trigonal ordered Mg0.2Zn0.8S [No. 156], zinc antisite on the magnesium site (Zn(Mg)), lattice site 1a (0 0 0.2), growth environment most favourable for its incorporation; r²SCAN with HSE06 band edges (remark: Its formation energy is below zero at every Fermi level, so either the crystal takes up this defect in bulk, or a competing phase that would limit it isn't listed); formation energy (charge 0, Fermi level at VBM): -0.11 eV